{"compound": "LiAgAsCl6", "space_group": "C2", "method": "optB88-vdW", "volume of the conventional unit cell [Å³]": 441.7, "number of formula units Z": 2, "volume per atom [Å³]": 24.54}
{"compound": "ZrW4Se10", "space_group": "P-3m1", "method": "GFN1-xTB (tight binding)", "volume of the conventional unit cell (Z = 1) [Å³]": 287.7}
{"compound": "Zr2GaC", "space_group": "R3m", "method": "PET-OMat-S (machine-learned potential)", "volume of the conventional unit cell (hexagonal axes) [Å³]": 206.0, "number of atoms in the cell": 12, "volume per atom [Å³]": 17.16}
{"compound": "LiNbO3-type LiTaO3", "method": "AM05", "volume of the conventional unit cell (hexagonal axes, Z = 6) [Å³]": 318.3}